Q: What does HSEsol give for Rb$_{2}$PtI$_{6}$ (space group Fm$\bar{3}$m)?
A: The conventional cell volume (Z = 4) is 1404 Å³ and the volume per atom is 38.99 Å³.

Q: What does r2SCAN give for Hf2Ta4W7 (space group R-3m)?
A: The conventional cell volume (hexagonal axes, 39 atoms) is 698.5 Å³.

Q: What does revPBE give for 7M weberite Ca$_{2}$Ta$_{2}$O$_{7}$?
A: The cell volume V (308 atoms) is 4164 Å³ and the volume per atom is 13.52 Å³.

Task: estimate the r2SCAN result for Y4AgGa3 (space group Imma).
Answer: unit cell volume (160 atoms) 3867 Å³

Q: What does r2SCAN give for murdochite-type Mg$_{6}$MnO$_{8}$?
A: The cell volume is 585.0 Å³, the number of formula units Z is 4 and the volume per atom is 9.750 Å³.

Task: estimate the r2SCAN result for zinc blende NbN.
Answer: volume of the conventional unit cell 107.1 Å³, number of atoms in the cell 8 and volume per atom 13.39 Å³

Task: estimate the MACE-MPA-0+D3(BJ) (machine-learned potential) result for Sb$_{2}$Se$_{3}$ (space group Pnma).
Answer: volume of the conventional unit cell (Z = 4) 547.4 Å³

Task: estimate the r2SCAN result for Cu2AgZn (space group P4/mmm).
Answer: unit cell volume (4 atoms) 53.66 Å³ and volume per atom 13.41 Å³

Task: estimate the r2SCAN result for Ge2Sn4Se5Te (space group P3m1).
Answer: unit-cell volume (Z = 1) 328.0 Å³

Task: estimate the PBEsol result for ZnCd$_{5}$B$_{2}$P$_{2}$O$_{14}$ (space group P1).
Answer: volume of the unit cell 309.5 Å³ and number of formula units Z 1

Q: What does PBEsol give for Ni$_{2}$GaAs (space group Pmn2$_{1}$)?
A: The cell volume (8 atoms) is 105.8 Å³.

Q: What does r2SCAN give for In$_{4}$P$_{2}$NSb (space group Pmm2)?
A: The cell volume (8 atoms) is 197.2 Å³.

Task: estimate the HSE06 result for Zr$_{3}$Rh$_{2}$PdAlIn$_{2}$ (space group Amm2).
Answer: unit cell volume 330.7 Å³ and number of formula units Z 2

Q: What does r2SCAN give for ZrTi$_{2}$Ni$_{2}$Pd$_{2}$As$_{4}$ (space group Pm)?
A: The unit cell volume is 176.3 Å³, the number of atoms in the cell is 11 and the volume per atom is 16.03 Å³.

Task: estimate the r2SCAN result for Ti$_{2}$TaSi$_{6}$ (space group C222).
Answer: conventional cell volume (18 atoms) 254.1 Å³

Q: What does r2SCAN give for Fe2Ni2Cu (space group C2/m)?
A: The cell volume V is 112.8 Å³ and the number of atoms in the cell is 10.

Task: estimate the PET-MAD-S 1.6 (machine-learned potential) result for AuBiTe$_{4}$ (space group P2/m).
Answer: cell volume V 196.6 Å³ and number of atoms in the cell 6

Task: estimate the r2SCAN result for MnPt$_{7}$Si$_{2}$ (space group I4/mmm).
Answer: conventional cell volume (20 atoms) 306.0 Å³

Task: estimate the r2SCAN result for Ca$_{2}$SiO$_{4}$ (space group Pbam).
Answer: conventional cell volume 154.6 Å³ and number of formula units Z 2

Task: estimate the r2SCAN result for SnPtTe$_{4}$ (space group Imma).
Answer: volume of the unit cell 765.7 Å³ and number of formula units Z 4

Q: What does r2SCAN give for YTaPt2Sn2 (space group Pmn21)?
A: The volume of the conventional unit cell is 263.0 Å³, the number of formula units Z is 2 and the volume per atom is 21.92 Å³.

Task: estimate the r2SCAN result for Pd$_{5}$SnSe$_{2}$ (space group I4/mmm).
Answer: volume of the unit cell (Z = 2) 299.4 Å³ and volume per atom 18.71 Å³

Task: estimate the SevenNet-l3i5 (machine-learned potential) result for AgAuCuZn (space group Pmmm).
Answer: unit-cell volume (4 atoms) 62.28 Å³ and volume per atom 15.57 Å³

Q: What does PBEsol give for Au$_{3}$PO$_{4}$ (space group I$\bar{4}$2m)?
A: The volume of the unit cell (16 atoms) is 229.5 Å³ and the volume per atom is 14.34 Å³.